Computed values

1. rhombohedral NH4PbCl3 (R3, no. 146): r²SCAN n(N 2p) per atom summed over filled states 4.2, occupied N 2p band centre relative to the VBM -8.57 eV, n(H 1s) per atom summed over filled states 0.4, occupied H 1s band centre relative to the VBM -8.57 eV, n(Pb 6s) per atom summed over filled states 2.0, occupied Pb 6s band centre relative to the VBM -6.46 eV
2. SrCd2Sb2 (P-3m1): r2SCAN+rVV10 n(Cd 4d) per atom summed over filled states 10, occupied Cd 4d band centre relative to the VBM -9.21 eV, n(Sb 5s) per atom summed over filled states 1.8, occupied Sb 5s band centre relative to the VBM -9.42 eV, n(Sb 5p) per atom summed over filled states 4.7, occupied Sb 5p band centre relative to the VBM -2.37 eV
3. orthorhombic Mg5GaSn6 (Cmmm, no. 65): r²SCAN n(Sn 5p) per atom summed over filled states 3.1, occupied Sn 5p band center relative to the Fermi level -3.12 eV
4. PbBPO5 (P3121): r²SCAN n(Pb 6s) per atom summed over filled states 1.9, occupied Pb 6s band centre relative to the VBM -4.77 eV, n(Pb 6p) per atom summed over filled states 0.7, occupied Pb 6p band centre relative to the VBM -3.63 eV, n(B 2p) per atom summed over filled states 1.1, occupied B 2p band centre relative to the VBM -6.44 eV
5. hexagonal Ba2Sr3As3 (P63/mcm, no. 193): r2SCAN+rVV10 n(Ba 5p) per atom summed over filled states 6.0, occupied Ba 5p band center relative to the Fermi level -14.22 eV, n(As 4s) per atom summed over filled states 1.8, occupied As 4s band center relative to the Fermi level -10.14 eV, n(As 4p) per atom summed over filled states 4.9, occupied As 4p band center relative to the Fermi level -2.16 eV
6. tetragonal YGa5Al (P4/mmm, no. 123): r²SCAN n(Al 3p) per atom summed over filled states 2.1, occupied Al 3p band center relative to the Fermi level -4.18 eV
7. orthorhombic RhAsS (Pca21, no. 29): r²SCAN n(Rh 4d) per atom summed over filled states 8.1, occupied Rh 4d band centre relative to the VBM -2.45 eV, n(As 4s) per atom summed over filled states 1.6, occupied As 4s band centre relative to the VBM -10.71 eV, n(As 4p) per atom summed over filled states 3.2, occupied As 4p band centre relative to the VBM -3.42 eV
8. K2GeSi6O15 (Cc): r²SCAN n(K 3p) per atom summed over filled states 6.0, occupied K 3p band centre relative to the VBM -11.22 eV, n(Ge 4s) per atom summed over filled states 0.6, occupied Ge 4s band centre relative to the VBM -8.03 eV, n(Ge 4p) per atom summed over filled states 1.0, occupied Ge 4p band centre relative to the VBM -4.90 eV
9. rhombohedral ZrNb(PO4)3 (R3c, no. 161): r²SCAN n(O 2p) per atom summed over filled states 5.0, occupied O 2p band centre relative to the VBM -2.79 eV
10. tetragonal Mg9InBi2 (P4/mmm, no. 123): r²SCAN n(In 5s) per atom summed over filled states 1.7, occupied In 5s band center relative to the Fermi level -5.69 eV, n(In 5p) per atom summed over filled states 3.7, occupied In 5p band center relative to the Fermi level -2.44 eV, n(Bi 6s) per atom summed over filled states 1.9, occupied Bi 6s band center relative to the Fermi level -11.54 eV
11. trigonal EuRe2O8 (P-3m1, no. 164): r2SCAN+rVV10 n(Eu 5d) per atom summed over filled states 0.8, occupied Eu 5d band centre relative to the VBM -6.77 eV, n(Eu 4f) per atom summed over filled states 6.8, occupied Eu 4f band centre relative to the VBM -0.15 eV, n(Re 5d) per atom summed over filled states 3.9, occupied Re 5d band centre relative to the VBM -8.00 eV
12. C11H11ClNO5Re (Pc): r2SCAN+rVV10 n(N 2p) per atom summed over filled states 3.6, occupied N 2p band centre relative to the VBM -5.42 eV, n(H 1s) per atom summed over filled states 0.7, occupied H 1s band centre relative to the VBM -5.78 eV, n(Re 5d) per atom summed over filled states 5.7, occupied Re 5d band centre relative to the VBM -2.22 eV